DFT results

PET-OMat-S (machine-learned potential) predicts that hexagonal NaSb (space group P6₃/mmc, hexagonal) has a unit-cell volume of 149.5 Å³, a number of formula units Z of 2 and a volume per atom of 37.38 Å³.

GGA-PBE gives trigonal barium metaphosphate (space group P3̄1m, trigonal) a unit-cell volume of 108.8 Å³, a number of formula units Z of 1 and a volume per atom of 12.09 Å³.

r²SCAN predicts that tetragonal AuCu₄Zn₄ (space group I4/mmm, tetragonal) has a volume of the conventional unit cell of 236.2 Å³ and a number of formula units Z of 2.

r²SCAN gives orthorhombic GaNbSi (space group Cmcm, orthorhombic) a unit cell volume of 184.9 Å³, a number of atoms in the cell of 12 and a volume per atom of 15.41 Å³.

GGA-PBE predicts that FeAl (space group Pm-3m) has a cell volume of 23.74 Å³, a number of atoms in the cell of 2 and a volume per atom of 11.87 Å³.

r2SCAN+rVV10 gives monoclinic CsO₉TaY₄ (space group P2₁/m, monoclinic) a volume of the conventional unit cell (Z = 4) of 877.2 Å³.

GGA-PBEsol gives tetragonal GaLiSe₄Zn₂ (space group I4̄2m, tetragonal) a unit cell volume of 360.8 Å³ and a number of atoms in the cell of 16.

r²SCAN predicts that trigonal C₂Mg₃Y₉ (space group P3̄m1, trigonal) has a unit-cell volume of 376.6 Å³, a number of formula units Z of 1 and a volume per atom of 26.90 Å³.

r²SCAN gives hexagonal BeMn (space group P6₃mc, hexagonal) a unit cell volume (Z = 6) of 127.2 Å³ and a volume per atom of 10.60 Å³.

SevenNet-0 (machine-learned potential) predicts that monoclinic Co₃Ni₂RuSi₄ (space group P2/m, monoclinic) has a cell volume of 121.5 Å³ and a number of formula units Z of 1.

r²SCAN gives cubic In₂Sn (space group Fm3̄m, cubic) a unit cell volume of 369.2 Å³, a number of atoms in the cell of 12 and a volume per atom of 30.77 Å³.

PET-MAD-S 1.6 (machine-learned potential) predicts that Hg3STeSe (space group P21) has a cell volume V (12 atoms) of 363.1 Å³.

PET-OMat-S+D3(BJ) (machine-learned potential) gives C16H8N2 (space group P-1) a unit cell volume (Z = 1) of 261.1 Å³.

vdW-DF2 predicts that orthorhombic CdMg₅SSe₃Te₂ (space group Pmm2, orthorhombic) has a cell volume V (Z = 1) of 292.3 Å³.

PET-MAD-S 1.6 (machine-learned potential) predicts that CaZnPH (space group R-3m) has a unit-cell volume (hexagonal axes) of 397.7 Å³ and a number of atoms in the cell of 24.

r²SCAN gives orthorhombic Au₅Ca₆Rh (space group Immm, orthorhombic) a conventional cell volume (24 atoms) of 547.2 Å³.

GGA-PBEsol gives trigonal CN₄Ru₂W₃ (space group P3m1, trigonal) a volume of the conventional unit cell (Z = 1) of 101.9 Å³ and a volume per atom of 10.19 Å³.

LDA predicts that YMn2Ga2 (space group I4/mmm) (remark: not the ground state) has a unit cell volume (Z = 2) of 159.0 Å³.

r²SCAN gives scandium aluminate perovskite a cell volume (20 atoms) of 185.6 Å³ and a volume per atom of 9.280 Å³.

PET-OMat-S (machine-learned potential) gives Ba2ScTaO6 (space group P4/mmm) a volume of the unit cell (Z = 1) of 144.1 Å³.

HSE06+D3(BJ) gives cubic tetracyanoethylene (space group P4̄3m, cubic) a unit-cell volume of 126.6 Å³, a number of formula units Z of 2 and a volume per atom of 6.328 Å³.

GGA-PBE predicts that tetragonal O₆PbSr₂Ti (space group P4mm, tetragonal) has a unit cell volume of 150.9 Å³ and a number of formula units Z of 1.

r2SCAN+rVV10 predicts that Ca2CeN2 (space group R-3m) has a unit cell volume (hexagonal axes) of 305.9 Å³ and a number of atoms in the cell of 15.

r²SCAN gives orthorhombic Co₃Fe₄Pt (space group Cmmm, orthorhombic) a unit cell volume of 193.9 Å³ and a number of formula units Z of 2.